{"compound": "FePd₁₄Pt", "space_group": "No. 38", "method": "r2SCAN", "average Bader volume per Fe atom [Å^3]": 10.6, "average Bader volume per Pd atom [Å^3]": 15.0, "average Bader volume per Pt atom [Å^3]": 17.2}
{"compound": "Rh2AuAl8", "space_group": "C2/m", "method": "r2SCAN", "average Bader volume per Rh atom [Å^3]": 33.3, "average Bader volume per Au atom [Å^3]": 30.0}
{"compound": "ScRh₂Ga₃", "space_group": "No. 63", "method": "r2SCAN", "average Bader volume per Sc atom [Å^3]": 12.1, "average Bader volume per Rh atom [Å^3]": 19.6, "average Bader volume per Ga atom [Å^3]": 15.6}
{"compound": "Hf₂Rh₃", "space_group": "No. 12", "method": "r2SCAN", "average Bader volume per Hf atom [Å^3]": 12.5, "average Bader volume per Rh atom [Å^3]": 18.9}
{"compound": "Ag₆InCl₁₂", "space_group": "No. 148", "method": "r2SCAN+rVV10", "average Bader volume per Ag atom [Å^3]": 18.8, "average Bader volume per In atom [Å^3]": 13.4, "average Bader volume per Cl atom [Å^3]": 26.5}
{"compound": "Nb₂NiB₃", "space_group": "No. 69", "method": "r2SCAN", "average Bader volume per Nb atom [Å^3]": 11.8, "average Bader volume per Ni atom [Å^3]": 11.7, "average Bader volume per B atom [Å^3]": 8.9}
{"compound": "ThPd₆Hg", "space_group": "No. 123", "method": "r2SCAN", "average Bader volume per Th atom [Å^3]": 18.3, "average Bader volume per Pd atom [Å^3]": 17.0, "average Bader volume per Hg atom [Å^3]": 18.2}
{"compound": "Ag2Po", "space_group": "P21/c", "method": "r2SCAN", "average Bader volume per Ag atom [Å^3]": 20.3, "average Bader volume per Po atom [Å^3]": 32.4}
{"compound": "BaZn₂Ge₂", "space_group": "No. 139", "method": "r2SCAN", "average Bader volume per Ba atom [Å^3]": 25.5, "average Bader volume per Zn atom [Å^3]": 17.0, "average Bader volume per Ge atom [Å^3]": 24.3}
{"compound": "ReO2F3", "space_group": "P21/c", "method": "r2SCAN+rVV10", "average Bader volume per Re atom [Å^3]": 9.0, "average Bader volume per O atom [Å^3]": 14.8, "average Bader volume per F atom [Å^3]": 13.4}
{"compound": "Cr₃AlC₂", "space_group": "No. 194", "method": "r2SCAN", "average Bader volume per Cr atom [Å^3]": 9.8, "average Bader volume per Al atom [Å^3]": 16.0, "average Bader volume per C atom [Å^3]": 10.0}
{"compound": "Y₂Fe₅C₄", "space_group": "No. 69", "method": "r2SCAN", "average Bader volume per Y atom [Å^3]": 13.7, "average Bader volume per Fe atom [Å^3]": 10.3, "average Bader volume per C atom [Å^3]": 10.5}
{"compound": "RbAcTe₂O₈", "space_group": "No. 12", "method": "r2SCAN", "average Bader volume per Rb atom [Å^3]": 25.2, "average Bader volume per Ac atom [Å^3]": 21.6, "average Bader volume per Te atom [Å^3]": 9.2, "average Bader volume per O atom [Å^3]": 15.5}
{"compound": "Ta₃Mo₂Fe", "space_group": "No. 123", "method": "r2SCAN", "average Bader volume per Ta atom [Å^3]": 15.3, "average Bader volume per Mo atom [Å^3]": 17.5, "average Bader volume per Fe atom [Å^3]": 14.8}
{"compound": "MnFe₆Al₅", "space_group": "No. 65", "method": "r2SCAN", "average Bader volume per Mn atom [Å^3]": 11.8, "average Bader volume per Fe atom [Å^3]": 16.8, "average Bader volume per Al atom [Å^3]": 7.7}
{"compound": "La₂Pt₃P", "space_group": "No. 69", "method": "r2SCAN", "average Bader volume per La atom [Å^3]": 20.5, "average Bader volume per Pt atom [Å^3]": 24.1, "average Bader volume per P atom [Å^3]": 19.3}